According to DFT-r2SCAN, ordered Sr0.5Ca0.5Pt (P-6m2, no. 187) has an orbital-resolved DOS at EF for Sr 4d (eV⁻¹ per Sr atom) of 0.30, an orbital-resolved DOS at EF for Ca 3d (eV⁻¹ per Ca atom) of 0.19 and an orbital-resolved DOS at EF for Pt 5d (eV⁻¹ per Pt atom) of 0.11.
At the DFT-r2SCAN level, V6Mn7 (R-3m, no. 166) shows an electronic DOS at the Fermi energy of 0.76 per eV per atom.
At the r2SCAN with spin–orbit coupling level, IrAsS4 (C2/m, no. 12) (remark: The undoped crystal's own electrons and holes change the coefficient by 10 μV/K or more up to 10¹⁹ per cm³ at 600 K and up to 10²⁰ at 900 K, and the second set's often at heavier doping and lower temperature too. Those values, of which some even have their sign reversed, hang on the gap, and on giving electrons and holes the same relaxation time. r2SCAN usually makes a gap too narrow. HSE06 gives these bands a gap of 0.91 eV) shows an intrinsic Seebeck coefficient at 300 K of -322 μV/K, an intrinsic Seebeck coefficient at 600 K of -153 μV/K and an intrinsic Seebeck coefficient at 900 K of -105 μV/K.
According to r2SCAN+U, PuTa3O10 (Fddd, no. 70) has a saturation magnetisation μ_0M_s of 0.18 T.
According to DFT-r2SCAN, HfNi9Si2 (P4/mmm, no. 123) has a DOS(EF) (with SOC) of 0.39 per eV per atom and a cohesive energy with SOC of 5.14 eV/atom.
At the PET-MAD-S 1.6 (machine-learned potential) level, ordered K0.5Na0.5SnCl3 (R3, no. 146) shows a lowest zone-centre optic mode frequency (negative when imaginary) of 44.41 1/cm.
At the r2SCAN+rVV10 level, tetraarsenic trisulfide (P2_13, no. 198) shows a density ρ of 3.47 g/cc, an E_hull (compound itself excluded from the hull) of 31 meV/atom and a cohesive energy of the solid of 3.18 eV/atom. Experiment gives As4S3 (dimorphite, Pnma) a density of 3.58 g/cm³ (measured density).
According to DFT-r2SCAN, Ca4InSnN2 (Amm2, no. 38) has an intensity reflection coefficient at 450 nm of 40 %, an intensity reflection coefficient at 550 nm of 48 %, an intensity reflection coefficient at 633 nm of 50 % and an intensity reflection coefficient at 650 nm of 49 %.
At the r2SCAN+rVV10 level, TaRhPtCu (F-43m, no. 216) shows a calculated energy band gap of 0.00 eV.
According to r2SCAN+rVV10, Na2AsBr5 (C2, no. 5) has a valence-band separation Ev1 − Ev2 of 0.31 eV.
According to DFT-r2SCAN, NaBa2Cu3S5 (C2/m, no. 12) has a me*[010] of 0.20 mₑ and an electron effective mass me* at 6° to [101] of 13 mₑ.
At the DFT-r2SCAN level, CsRb2PdF5 (P4/mbm) shows an average partial charge on cesium by Bader partitioning of 0.91 e, an average partial charge on rubidium by Bader partitioning of 0.90 e, an average partial charge on palladium by Bader partitioning of 1.04 e and an average partial charge on fluorine by Bader partitioning of -0.75 e.
At the HSE06+D3 level, trifluoromethyl iodide (Cmc2_1, no. 36) (+1.5% biaxial strain in the (010) plane) shows a cell volume per atom of 22.0 Å³ per atom.
At the r2SCAN+rVV10 level, a RbI(110)/RbTmO2(10-14) junction shows an interfacial work of separation of 0.419 J/m², a smallest cross-interface atomic separation of 2.89 Å and an interface dipole (ID) of 0.556 eV.
According to DFT-r2SCAN, lithium azide (C2/m, no. 12) has an average partial charge on lithium by Bader partitioning of 0.91 e and an average partial charge on nitrogen by Bader partitioning of -0.30 e.
According to PET-OMAD-S (machine-learned potential), W2TaSi6 (Fmmm, no. 69) has an E_form of -0.46 eV/atom.
At the DFT-r2SCAN level, Y(ClO4)3 (P6_3/m, no. 176) shows a bulk modulus B0 of 35 GPa.
At the r2SCAN+rVV10 level, NaSn2As2 (R-3m) shows a visible light transmission (VLT) through a 10 nm film of 30 %, a width of the hyperbolic frequency range of 0.06 eV and a mean imaginary part of the interband dielectric function from 800 to 2500 nm of 7.8.
According to r2SCAN+rVV10, Rb2PbO2 (P-1) has an E_hull of 0.0 meV/atom, a cohesive energy of the solid of 3.50 eV/atom, a density ρ of 5.59 g/cc and a formation energy E_f calculated with spin–orbit coupling (SOC) of -1.379 eV/atom.
At the DFT-r2SCAN level, BaNiRhP2 (I-4m2, no. 119) shows an electric field gradient Vzz at Ba of -7.95 ×10²¹ V/m², a η of the EFG at Ba of 0.00, a magnitude of the Ba quadrupole coupling constant of 45.4 MHz, a position of the highest-frequency peak in the barium NQR spectrum of 22.7 MHz, an electric field gradient Vzz at Ni of 1.93 ×10²¹ V/m² and a η of the EFG at Ni of 0.00.
At the r2SCAN+U level, MnTiGeO6 (P4_2nm, no. 102) (at 600 K) shows a third- to second-order force ratio F3/F2 in percent at classical thermal displacements of 18, a percent of heat-carrying phonon scattering due to four-phonon processes of 7 and a percentage contribution of tunneling to thermal conductivity of 13.
According to DFT-r2SCAN, YMgZn2 (P6_3/mmc, no. 194) has a real part of the relative permittivity at 633 nm of -1.1 and an ε″(633 nm) of 23.
According to HSE12s+SOC, Co4PtAl5 (P4/mmm) (+1.12% shear strain between [110] and [001]) has an electronic DOS in a window of about ±0.2 eV centered on the Fermi energy of 0.131 states/eV per atom, a strain energy per atom of 0.244 meV/atom and a shear component of the stress tensor of 1.418 GPa.
At the r2SCAN+rVV10 with HSE06 band edges level, La on Ca's site in CaBr2·6H2O (P321) (in the growth that favours it most) (remark: further charges may be stable) shows an energy of defect formation with the Fermi level at the gap centre of 1.30 eV.